DFT results

According to r²SCAN, tetragonal Ti3RhGa2 (space group P4/mmm, no. 123) has a mean atoms-in-molecules (AIM) charge on Ti of 1.14 e, a mean atoms-in-molecules (AIM) charge on Rh of -1.44 e and a mean atoms-in-molecules (AIM) charge on Ga of -0.99 e. At the r2SCAN shifted to the HSE06 gap with spin–orbit coupling level, orthorhombic Sr4BiNTe (space group Cmcm, no. 63) shows a computed excess of the optical onset over the energy gap of 0.46 eV, a direct absorption edge (α = 10 μm⁻¹) of 2.29 eV, a linear absorption coefficient (direct transitions, 589 nm) of 8.3 per μm and a theoretical maximum power conversion efficiency of a 0.5 μm thick solar cell from direct absorption of 19.5 %. At the r²SCAN level, ZrTi2Ni (space group Cmcm) shows a magnetization M of 0.00 μ_B/atom. At the r²SCAN level, monoclinic Ba2CoN2 (space group C2/m, no. 12) shows an EFG tensor eigenvalue V_zz for Co of -3.41 ×10²¹ V/m², a Co-site field-gradient asymmetry parameter of 0.49, a size of the Co NMR quadrupolar coupling C_Q of 34.7 MHz and a maximum cobalt nuclear quadrupole resonance (NQR) frequency of 7.24 MHz. According to HSE06 with spin–orbit coupling, Ca3In2As4 (space group Pnnm) has an intrinsic Seebeck coefficient along the a axis at 600 K of -37 μV K⁻¹, an intrinsic Seebeck coefficient along the a axis at 900 K of 64 μV K⁻¹, a thermopower S (undoped, b direction, 600 K) of -346 μV K⁻¹, an intrinsic Seebeck coefficient along the c axis at 600 K of -586 μV K⁻¹ and an intrinsic Seebeck coefficient along the c axis at 900 K of -459 μV K⁻¹. At the r²SCAN level, a dilute Al solute in WRu3 (space group P-6m2) (remark: it replaces Ru; with a chemical potential of -0.06 eV for the replaced atom) shows an impurity solution energy relative to its pure element of -1.03 eV. According to r²SCAN, the (11-20) surface of trigonal WMo2AlN4 (space group P3m1, no. 156) (5.9 Å film) has a surface EA of 3.75 eV. According to r²SCAN, Ga2Se5 (space group C2) has a computed smallest direct gap of 1.84 eV and a computed band-gap energy (incl. SOC) of 1.61 eV. According to HSE, a neutral O vacancy in a sheet of CuAsO2 (32-atom cell) (remark: doubtful) has an EA of 2.14 eV. According to r2SCAN+rVV10, monoclinic C16H12Cl2OS (space group P21, no. 4) has an energy above hull (E_hull) of 204 meV atom⁻¹, an E_coh per atom of 5.06 eV per atom and a calculated density of 1.58 g/cm³. At the r2SCAN+U+rVV10 level, trigonal TlMnCrCl6 (space group P312, no. 149) shows a magnetization of 0.38 T. At the r²SCAN level, orthorhombic V2MnIr3 (space group Cmmm, no. 65) shows an E_form of -0.55 eV per atom. According to r²SCAN, hexagonal EuAuAs (space group P63/mmc, no. 194) has a ħω_p of 1.41 eV, an RMS Fermi velocity of 3.71 ×10⁵ m/s, a ρλ of 106 ×10⁻¹⁶ Ω m², a minimum plasma frequency of 0.65 eV, a maximum plasma frequency of 1.67 eV and a resistivity × MFP along the best axis of 80.1 ×10⁻¹⁶ Ω m². At the GGA-PBEsol level, the (100) surface of Cs2ZnSnTe4 (space group I-42m) (9.0 Å film) shows a computed VBM–CBM gap of 1.32 eV. According to r²SCAN, rhombohedral MgPtF6 (space group R-3, no. 148) (at 300 K) has a third-order anharmonic force in classically sampled thermal configurations as a percent of the harmonic force of 16, a percentage contribution of four-phonon processes to the scattering of heat-carrying phonons of 8 and a coherence contribution to lattice thermal conductivity in percent of 3. At the r²SCAN level, orthorhombic Ni3Pd3Sn2 (space group Pmmm, no. 47) shows a cell volume per atom of 14.3 Å3/atom. According to r²SCAN, tetragonal PrAu2Si2 (space group I4/mmm, no. 139) has an interband ε_2 at 0.5 eV of 5.6, an interband ε_2 at 0.75 eV of 21, an interband ε_2 at 1 eV of 27, an interband ε_2 at 1.25 eV of 26, an interband ε_2 at 1.5 eV of 19 and an interband ε_2 at 2 eV of 18. At the r²SCAN level, trigonal ZrPdCuAl (space group P-3m1, no. 164) shows an E_form of -0.61 eV per atom. At the r2SCAN+U level, tetragonal Na2BaCrO4 (space group I-42m, no. 121) shows an EFG tensor eigenvalue V_zz for Na of 2.54 ×10²¹ V/m², a Na-site field-gradient asymmetry parameter of 0.00, a size of the Na NMR quadrupolar coupling C_Q of 6.40 MHz, a maximum sodium nuclear quadrupole resonance (NQR) frequency of 3.20 MHz, an EFG tensor eigenvalue V_zz for Ba of -6.48 ×10²¹ V/m² and a Ba-site field-gradient asymmetry parameter of 0.00. At the r²SCAN level, TmGaO3 (space group P63cm) shows a phononic thermal conductivity κ_ph parallel to the crystallographic a axis at 300 K from the BTE at the r2SCAN level of 14.42 W/(m K), a κ_L along b at 300 K (r2SCAN, phonon BTE) of 14.42 W/(m K), a c-axis lattice thermal conductivity at 300 K from the Boltzmann transport equation with r2SCAN of 17.66 W/(m K), a r2SCAN BTE mean free path Λ_50 at 50% thermal conductivity accumulation at 300 K of 144.3 nm, a mean κ_lat at 300 K with no phonon–isotope scattering (r2SCAN phonon BTE) of 15.61 W/(m K) and a relative weight of four-phonon processes in the scattering of heat-conducting phonons at 300 K (r2SCAN Boltzmann transport) of 4.0 %. According to PBEsol+DMFT, monoclinic FeRh5 (space group P2/m, no. 10) has a largest persistent d-electron local moment in the paramagnet of 2.419 μB and a largest instantaneous d-electron local moment of 2.764 μB. At the r²SCAN level, cubic Np3As4 (space group I-43d, no. 220) shows an As 4p-band center vs. E_F (occupied states) of -2.29 eV. At the r²SCAN level, tetragonal FePd4Au3 (space group P4/mmm, no. 123) shows a CIELAB lightness L* of 82, a color coordinate a* of 3, a b* of 5 and a chroma (C*_ab) of 6. At the PET-MAD corrected by r2SCAN, by classical dynamics level, elpasolite Rb2NaGaF6 (element: F, temperature: 770, vacancies: 2) (remark: an upper limit) shows a base-10 logarithm of the fluorine tracer diffusivity D* (or its upper bound) at 770 K and 2% vacancies on the F sublattice, by MD using a DFT-corrected machine-learning potential of -8.49 cm²/s and a log₁₀ F-ion conductivity (or upper bound) at 770 K with 2% F vacancies from MD with a DFT-corrected potential of -3.54 S/cm.